First-principles data

Within DFT-HSE06, Si0.62Y0.38OxNy glass (N/(N+O) = 0.05) (remark: a learned potential made the glass) is found to have a calculated band gap including tail states of 5.300 eV.
Within DFT-HSE06, amorphous Si93Al7 oxynitride with 6% N (remark: a learned potential made the glass) is found to have a calculated band gap including tail states of 5.649 eV.
Si0.71Sc0.29OxNy glass (N/(N+O) = 0.18) was studied in DFT-HSE06 (remark: a learned potential made the glass), where its calculated band gap including tail states equals 4.425 eV.
amorphous Si79Mg11Ti10 oxide was studied in DFT-HSE06 (remark: a learned potential made the glass), where its calculated band gap including tail states equals 4.431 eV.